DFT results

Crystal; Symmetry; Functional; Result
MgCd2ZnTe4; I-4; Boltzmann equation in r2SCAN+rVV10; "Wigner coherence term as a fraction of the total lattice thermal conductivity at 300 K (r2SCAN, Boltzmann transport) 1.58 %; max/min LTC anisotropy at 300 K (DFT-r2SCAN + BTE) 1.11; smallest eigenvalue of the κ_L tensor at 300 K (r2SCAN-BTE) 4.36 W/mK; mean ratio of phonon line width to phonon frequency at 300 K (DFT-BTE, r2SCAN) 1.50 %; isotropically averaged lattice contribution to the thermal conductivity at 300 K (vdW-corrected r2SCAN) 4.67 W/mK"
Y6RuO12; R-3; Boltzmann equation in r2SCAN; "Wigner coherence term as a fraction of the total lattice thermal conductivity at 300 K (r2SCAN, Boltzmann transport) 15.00 %; average frequency-normalised phonon broadening at 300 K at the r2SCAN level 2.9 %"
In2Si2O7; C2/m; Boltzmann equation in r2SCAN; "Wigner coherence term as a fraction of the total lattice thermal conductivity at 300 K (r2SCAN, Boltzmann transport) 2.80 %; κ_ph anisotropy (most conductive over least conductive direction) at T = 300 K in r2SCAN 1.37; lattice thermal conductivity along the least conductive direction at 300 K (r2SCAN) 7.90 W/mK; average frequency-normalised phonon broadening at 300 K at the r2SCAN level 1.6 %; direction-averaged lattice contribution to the thermal conductivity at 300 K from Boltzmann transport theory at the r2SCAN level 9.21 W/mK"
Cu2CdSiS4; Pmn21; Boltzmann equation in r2SCAN; "Wigner coherence term as a fraction of the total lattice thermal conductivity at 300 K (r2SCAN, Boltzmann transport) 3.47 %; max/min LTC anisotropy at 300 K (DFT-r2SCAN + BTE) 1.32; smallest eigenvalue of the κ_L tensor at 300 K (r2SCAN-BTE) 3.22 W/mK; mean ratio of phonon line width to phonon frequency at 300 K (DFT-BTE, r2SCAN) 2.98 %; κ_l,avg at T = 300 K (r²SCAN) 3.91 W/mK"
Mg2Sn2AsP3; C2; Boltzmann equation in r2SCAN+rVV10; "Wigner coherence term as a fraction of the total lattice thermal conductivity at 300 K (r2SCAN, Boltzmann transport) 0.51 %; max/min LTC anisotropy at 300 K (DFT-r2SCAN + BTE) 1.26; smallest eigenvalue of the κ_L tensor at 300 K (r2SCAN-BTE) 12.76 W/mK; mean ratio of phonon line width to phonon frequency at 300 K (DFT-BTE, r2SCAN) 0.81 %; isotropically averaged lattice contribution to the thermal conductivity at 300 K (vdW-corrected r2SCAN) 14.25 W/mK"